BaFeN2 (Cmce) | DFT (r2SCAN) | average on-site force constant of Ba: 80 N/m | average on-site force constant of Fe: 372 N/m | average on-site force constant of N: 188 N/m
caesium cadmium bromide (P6_3/mmc, No. 194), H_i center | r2SCAN+rVV10 with HSE06 band edges | E(+1/-1) - E_VBM: 2.62 eV | E_CBM - E(+1/-1): 1.50 eV
rock-salt lanthanum monophosphide, mobile holes (h⁺) | r2SCAN + SOC (remark: The undoped crystal's own electrons and holes change the coefficient by 10 μV/K or more up to 10¹⁹ per cm³ at 300 K, up to 10²⁰ at 600 K and up to 10²⁰ at 900 K, and the second set's often at heavier doping and lower temperature too. Those values, of which some even have their sign reversed, hang on the gap, and on giving electrons and holes the same relaxation time. r2SCAN usually makes a gap too narrow. HSE06 gives these bands a gap of 0.07 eV) | thermoelectric power (TEP) at 300 K with doping of 1e+18 per cubic centimetre: -92 μV/K | thermoelectric power (TEP) at 300 K with doping of 1e+19 per cubic centimetre: 105 μV/K | thermoelectric power (TEP) at 300 K with doping of 1e+20 per cubic centimetre: 124 μV/K | thermoelectric power (TEP) at 300 K with doping of 1e+21 per cubic centimetre: 65 μV/K
Ba2GeTe3 (P-3m1, No. 164) | r2SCAN0 | calculated band gap Eg: 2.54 eV
Ag2NpO6Sc (P2_1/c, No. 14) | DFT (r2SCAN) | distance to the convex hull: 46 meV atom⁻¹ | atomization energy per atom: 5.31 eV/atom | density: 7.66 g/cm^3 | ΔHf (incl. SOC): -2.228 eV/atom
film of TaSb2(001) [C2/m] on Y2Ti2O7(110) [Fd-3m] | r2SCAN+rVV10 | shortest interatomic distance across the interface: 1.93 Å | interfacial dipole shift: 0.76 eV
Sc3ZrO (P4/mmm) | DFT (r2SCAN) | average Bader charge of Sc: 1.06 e | average Bader charge of Zr: -1.60 e | average Bader charge of O: -1.57 e
LuNpOP (Pmc2_1, No. 26) | DFT (r2SCAN) | EFG Vzz (Lu): 14.5 ×10²¹ V/m² | ηQ(Lu): 0.96 | Lu quadrupolar coupling magnitude: 1228 MHz | position of the highest-frequency peak in the lutetium NQR spectrum: 237 MHz | EFG Vzz (P): 0.84 ×10²¹ V/m² | ηQ(P): 0.17
Al3MnSc2 (R-3m, No. 166) | DFT (r2SCAN) (remark: metallic, and in good metals electrons carry most of the heat) | Pugh's ductility index (B/G): 1.19 | longitudinal speed of sound: 7.36 km/s | shear sound velocity: 4.63 km/s | mean sound velocity vm: 5.10 km/s | Debye temperature (ΘD): 582 K | minimum lattice thermal conductivity κ_min: 1.4 W m-1 K-1
Cu2MnTe4Tl (I-42m, No. 121) | r2SCAN+rVV10 | dNN(Cu–Te): 2.56 Å | dNN(Mn–Te): 2.67 Å | dNN(Tl–Te): 2.88 Å
C5Nb2Ta4 (C2/m, No. 12) | DFT (r2SCAN) | calculated band gap Eg: 0.00 eV
monolayer BiOI on PdBi2 | r2SCAN+rVV10 | unrelaxed work of separation W_sep: 0.288 J/m2 | interlayer distance: 3.67 Å | contact work function: 3.81 eV | vacuum level shift on adding the 2D layer: 0.526 eV
AsBaS3 (Pna2_1, No. 33) | r2SCAN+rVV10 | per-atom electron population of the occupied Ba(5p) states: 6.0 | DOS-weighted average of E − EF over occupied Ba 5p states: -12.21 eV | per-atom electron population of the occupied As(4s) states: 1.6 | DOS-weighted average of E − EF over occupied As 4s states: -11.73 eV | per-atom electron population of the occupied As(4p) states: 2.8 | per-atom electron population of the occupied S(3p) states: 4.8
HfPtRuZn (F-43m, No. 216) | DFT (r2SCAN) | ħω_p: 2.5 eV | RMS Fermi speed: 0.69 ×10⁶ m/s | ω_log: 14 meV | coupling-weighted RMS phonon energy: 17 meV | product λ⟨ω²⟩ of electron-phonon coupling strength and mean-square phonon energy: 15 meV² | phonon energy ħω where cumulative λ(ω) reaches λ/2: 15 meV
Mo4Nb5Ta2 (C2/m, No. 12) | DFT (r2SCAN) | ε2^inter(3 eV): 20 | ε2^inter(5 eV): 20
AlNiTb (P-62m, No. 189) | DFT (r2SCAN) | electronic DOS at the Fermi energy: 0.73 per eV per atom